| Formula | Space group | Case | Theory | Remark | Result | measured |
|---|---|---|---|---|---|---|
| Rb2Pu2TiS6 | #12 | - | r2SCAN+rVV10 | - | spin splitting between the valence band edges 1.64 eV; spin splitting between the conduction band edges 0.41 eV | - |
| Ba3Ag4Ge2 | C2/m | - | r2SCAN | - | resistivity–mean free path product along the worst axis 148 ×10⁻¹⁶ Ω m² | - |
| Ba2ZrTiO6 | #225 | (210) slab, half a layer of Ba2O2 termination above ZrTiO4 | r2SCAN | - | vertical relaxation of surface barium (negative towards the centre of the slab) -0.13 Å; vertical relaxation of surface oxygen (negative towards the centre of the slab) -0.02 Å | - |
| PbGe3C2 | #156 | - | PET-MAD-S 1.6 (machine-learned potential) | - | mean atomic volume 17.9 Å^3/atom | - |
| YAg2Sn | #59 | - | r2SCAN | - | CIELAB lightness 78; colour parameter a* 1; color parameter b* 3; chroma C* 3 | - |
| NaMgF3 | #62 | - | MS2 | - | bulk elastic modulus 77 GPa | bulk modulus 75.7 GPa (perovskite, 298 K, adiabatic, Voigt-Reuss-Hill average) |
| ordered HgBr0.5I0.5 | #101 | constrained to the Au2BrI lattice | r2SCAN+D3(BJ) | - | lowest Γ-point phonon frequency excluding acoustic modes (imaginary reported as negative) -77.08 cm⁻¹ | - |
| Cs2GaH5 | #107 | - | r2SCAN | - | valence-band separation Ev1 − Ev2 2.63 eV | - |
| Y4Ni3HfO14 | R-3m | - | r2SCAN+U | - | formation energy from the elements -2.63 eV atom⁻¹ | - |
| Ca2C2At | #15 | - | r2SCAN | - | electric field gradient Vzz at Ca -2.88 ×10²¹ V/m²; Ca-site field-gradient asymmetry parameter 0.29; absolute value of eQV_zz/h at the calcium nucleus 2.84 MHz; highest-frequency Ca NQR line 0.603 MHz; electric field gradient Vzz at C -5.92 ×10²¹ V/m²; C-site field-gradient asymmetry parameter 0.18 | - |
| YMnIrGe2 | #119 | - | r2SCAN | - | bulk elastic modulus 131 GPa | - |
| C6H10GdN3O11P2 | #15 | - | r2SCAN+rVV10 | - | computed energy gap 3.74 eV | - |
| SrPb2SiCl2 | #71 | - | rVV10 | - | lowest Γ-point phonon frequency excluding acoustic modes (imaginary reported as negative) 36.79 cm⁻¹ | - |
| C9H27Ge4 | #148 | - | r2SCAN+rVV10 | - | ⟨q_Bader⟩(Ge) 0.86 e; ⟨q_Bader⟩(C) -0.43 e; ⟨q_Bader⟩(H) 0.02 e | - |
| Ta2MoCo8Ni | #156 | neutral antisite Mo on the Ta sublattice (next to 10 Co, 3 Ni and 3 Ta), 36-atom simulation cell | PBEsol+DMFT | - | maximum long-time d-shell magnetic moment in the paramagnetic phase 0.638 μB; largest instantaneous d-shell magnetic moment 1.797 μB | - |
| YAl2 | #227 | - | LAK | - | mean atomic volume 20.5 Å^3/atom | - |
| NaAgZn2F6 | #123 | - | r2SCAN | - | electron effective mass m* 0.54 m_0 | - |
| ZrTiAs | #139 | (001) slab, Zr termination above As | r2SCAN | - | vertical relaxation of surface zirconium (negative towards the centre of the slab) -0.29 Å | - |
| ScPtAu2 | P4mm | - | r2SCAN | - | spectral width of the hyperbolic regime 0.00 eV; mean imaginary part of the interband dielectric function from 800 to 2500 nm 11 | - |
| PtZnSi | #216 | (210) slab | r2SCAN | - | E_surf 1.17 J/m^2 | - |
| Pd5Te4 | P2 | - | r2SCAN+rVV10 | - | ρ 8.86 g/cm³; signed distance to the hull of all other phases (positive above) 37 meV atom⁻¹; cohesive energy of the solid 3.93 eV atom⁻¹; D(EF) 0.35 per eV per atom | - |
| Cs3H2F | #139 | - | WC | - | hole conductivity effective mass (directional harmonic mean) 0.882 m_0 | - |
| ZrNbTc | #129 | - | PBEsol | - | intrinsic (phonon-limited) resistivity along the easy transport direction at room temperature 16.01 μΩ cm; resistivity anisotropy ρ_max/ρ_min 1.79; phonon-limited electrical resistivity at 77 K from the Ziman formula 2.78 μΩ cm; phonon-limited temperature coefficient of resistivity α (300 K) 0.364 % per K; Drude relaxation time at room temperature 9.9 fs; plasma frequency (PBEsol) 5.13 eV | - |
| Ni6Zn2Al | #189 | - | r2SCAN | - | nearest-neighbour Ni–Zn distance 2.39 Å; nearest-neighbour Ni–Al distance 2.40 Å | - |
| KAg2VCl6 | #146 | - | r2SCAN+U+rVV10 | - | mean atomic volume 24.5 Å^3/atom | - |
| La6Ge3N2 | #139 | - | r2SCAN | - | plasma frequency 1.05 eV; root-mean-square Fermi velocity 2.33 ×10⁵ m/s; resistivity–mean free path product (ρλ) 114 ×10⁻¹⁶ Ω m²; lowest plasma frequency ωp 0.52 eV; Drude plasma energy (maximum over directions) 1.23 eV; product of bulk resistivity and mean free path (ρ0λ) along the optimal axis 84.9 ×10⁻¹⁶ Ω m² | - |
| Cd(H2PO3)2·H2O | #2 | electron carriers | r2SCAN + SOC | - | Seebeck coefficient at 600 K and a carrier concentration of 1e+18 cm⁻³ -676 μV/K; Seebeck coefficient at 600 K and a carrier concentration of 1e+19 cm⁻³ -478 μV/K; Seebeck coefficient at 600 K and a carrier concentration of 1e+20 cm⁻³ -280 μV/K; Seebeck coefficient at 600 K and a carrier concentration of 1e+21 cm⁻³ -89 μV/K | - |
| HfPd8 | #139 | - | r2SCAN | - | CIELAB lightness 79; colour parameter a* 0.00; color parameter b* 3; chroma C* 3 | - |
| Zn0.867Sn0.133O | #186 | configurationally random alloy | HSE06 | The cell didn't keep the structure that is given, since its atoms moved up to 1.2 Å from their sites, so its values are those of a distorted form | computed energy gap 1.57 eV | - |
| Zr5ZnBi3 | #193 | - | r2SCAN | - | DOS at the Fermi level 0.44 per eV per atom | - |
| CsMgBi | #129 | (100) slab, 10.0 Å thick film | PBEsol | - | E_vac − E_VBM 3.12 eV | - |
| Nb2TiSiC4 | #156 | sheared by +4.5% between the [1-100] and [0001] axes | OFR2 | - | average DOS within approximately ±0.2 eV of the Fermi level 0.457 states/eV per atom; strain energy Es 4.593 meV atom⁻¹; σ_shear 2.662 GPa | - |